{"compound": "Ta3V2Mo", "space_group": "Cmmm", "method": "r2SCAN", "principal EFG component V_zz at the Mo site [×10²¹ V/m²]": 1.56, "EFG asymmetry (Mo)": 0.52, "Mo quadrupolar coupling magnitude [MHz]": 0.828, "highest ν_NQR(Mo) [MHz]": 0.237}
{"compound": "cubic perovskite potassium nickel trifluoride", "method": "r2SCAN+U", "principal EFG component V_zz at the K site [×10²¹ V/m²]": 0.00, "principal EFG component V_zz at the Ni site [×10²¹ V/m²]": 0.00, "principal EFG component V_zz at the F site [×10²¹ V/m²]": 10.8, "EFG asymmetry (F)": 0.00}
{"compound": "uranium ruthenium antimonide URuSb", "space_group": "P-62m", "method": "r2SCAN", "principal EFG component V_zz at the Sb site [×10²¹ V/m²]": 8.19, "EFG asymmetry (Sb)": 0.57, "Sb quadrupolar coupling magnitude [MHz]": 108, "highest ν_NQR(Sb) [MHz]": 30.6}
{"compound": "strontium ruthenium antimonide SrRu2Sb2", "space_group": "I4/mmm", "method": "r2SCAN", "principal EFG component V_zz at the Sr site [×10²¹ V/m²]": -4.62, "EFG asymmetry (Sr)": 0.00, "Sr quadrupolar coupling magnitude [MHz]": 34.1, "highest ν_NQR(Sr) [MHz]": 5.68, "principal EFG component V_zz at the Ru site [×10²¹ V/m²]": -0.23, "EFG asymmetry (Ru)": 0.00}